Within DFT-PBEsol, orthorhombic As₃In₄N [Amm2] is found to have a unit-cell volume of 392.4 Å³, a number of atoms in the cell of 16 and a volume per atom of 24.53 Å³.
Within DFT-r2SCAN, orthorhombic Sn₄Ti₃Y₂ [Pnma] is found to have a unit-cell volume (Z = 4) of 814.3 Å³.
Within vdW-DF-cx, B2 LaSb is found to have a unit-cell volume of 60.98 Å³ and a number of atoms in the cell of 2.
Rb4Pt2AsP [Amm2] was studied in r2SCAN+rVV10, where its unit-cell volume equals 458.7 Å³ and its number of atoms in the cell equals 16.
Within DFT-PBE, 10H-SZn is found to have a unit-cell volume of 403.7 Å³ and a number of formula units Z of 10.
Within DFT-r2SCAN, tetragonal ordered In₀.₇₅Ga₀.₂₅S [I4̄2m] is found to have a unit-cell volume of 392.8 Å³ and a number of atoms in the cell of 16.
orthorhombic Mo₈NbTa [Cmmm] was studied in DFT-PBEsol (remark: doubtful: it relaxed to a cell whose proportions differ from the given one's by over 8%), where its unit-cell volume equals 314.7 Å³, its number of formula units Z equals 2 and its volume per atom equals 15.74 Å³.
monoclinic AgAu₃Mg₂Zn₁₀ [Cm] was studied in PET-MAD-S 1.6 (machine-learned potential), where its unit-cell volume (32 atoms) equals 513.7 Å³ and its volume per atom equals 16.05 Å³.
Within optB86b-vdW, orthorhombic C₂NbW [Pmm2] is found to have a unit-cell volume (4 atoms) of 44.17 Å³.
LaNi2Mg [R-3m] was studied in DFT-HSE06, where its unit-cell volume (hexagonal axes) equals 233.4 Å³ and its number of formula units Z equals 3.
tetragonal As₂Fe₄Hf [P4₂/mnm] was studied in DFT-r2SCAN, where its unit-cell volume (14 atoms) equals 194.6 Å³ and its volume per atom equals 13.90 Å³.
tetragonal Cd₄Pt [I4/m] was studied in DFT-PBEsol, where its unit-cell volume equals 184.2 Å³ and its number of formula units Z equals 2.
monoclinic Ba₂BiLuO₆ [C2/m] was studied in DFT-PBEsol, where its unit-cell volume (20 atoms) equals 307.2 Å³.
Within r2SCAN+U+rVV10, tetragonal CoNbO₆Sn [P4₂nm] is found to have a unit-cell volume of 194.0 Å³, a number of atoms in the cell of 18 and a volume per atom of 10.78 Å³.
tetragonal AgSn [P4/mmm] was studied in CHGNet 0.3.0 (machine-learned potential), where its unit-cell volume equals 45.02 Å³ and its number of atoms in the cell equals 2.
Within DFT-PBEsol, tetragonal AlGeNi₅ [P4/mmm] is found to have a unit-cell volume (Z = 1) of 83.62 Å³.
orthorhombic B₂CRh₂Y [Fmmm] was studied in DFT-PBEsol, where its unit-cell volume (24 atoms) equals 289.0 Å³.
rhombohedral AsLi₂PZn₂ [R3m] was studied in PET-OMat-S (machine-learned potential), where its unit-cell volume (hexagonal axes) equals 302.6 Å³ and its number of formula units Z equals 3.
monoclinic CoO₂Rb [P2₁/c] was studied in r2SCAN+U, where its unit-cell volume (16 atoms) equals 281.0 Å³ and its volume per atom equals 17.56 Å³.
Within r2SCAN+U, ilmenite-type Cl₃MnNa is found to have a unit-cell volume (hexagonal axes, Z = 6) of 702.3 Å³ and a volume per atom of 23.41 Å³.
hexagonal Fe₂SiSn [P6̄m2] was studied in MACE-MPA-0 (machine-learned potential), where its unit-cell volume equals 180.4 Å³, its number of formula units Z equals 3 and its volume per atom equals 15.03 Å³.
Within r2SCAN+D3(BJ)-ATM, monoclinic Mg₂OS [Cm] is found to have a unit-cell volume of 254.0 Å³, a number of atoms in the cell of 16 and a volume per atom of 15.87 Å³.
cubic La₄O₁₉Rh₆ [I23] was studied in DFT-r2SCAN, where its unit-cell volume (58 atoms) equals 720.9 Å³.
Within BEEF-vdW, BiSbSSe2 [Pm] is found to have a unit-cell volume (10 atoms) of 299.6 Å³ and a volume per atom of 29.96 Å³.
Within r2SCAN+D4, Hg2WO4 [I222] is found to have a unit-cell volume of 255.8 Å³, a number of atoms in the cell of 14 and a volume per atom of 18.27 Å³.
Within MACE-MPA-0 (machine-learned potential), tetragonal GeTi₂Zn [I4/mmm] is found to have a unit-cell volume of 122.0 Å³ and a number of atoms in the cell of 8.
Within PET-OMAD-S (machine-learned potential), cubic S₂Zr [Fd3̄m] is found to have a unit-cell volume (Z = 16) of 1083 Å³.
cubic SnTi₃ [Pm3̄m] was studied in DFT-r2SCAN, where its unit-cell volume (Z = 1) equals 73.68 Å³.
W2S3Se [P21/m] was studied in PET-MAD-S 1.6+D3(BJ) (machine-learned potential), where its unit-cell volume (12 atoms) equals 224.5 Å³ and its volume per atom equals 18.71 Å³.
Within DFT-r2SCAN, monoclinic HgNbO₃ [P2₁/c] is found to have a unit-cell volume of 305.6 Å³ and a number of formula units Z of 4.
orthorhombic BiK₄O₅Sb [Amm2] was studied in PBEsol+D3, where its unit-cell volume equals 465.2 Å³, its number of formula units Z equals 2 and its volume per atom equals 21.15 Å³.
CaBeF4 [I41/amd] was studied in DFT-r2SCAN, where its unit-cell volume equals 287.5 Å³ and its number of atoms in the cell equals 24.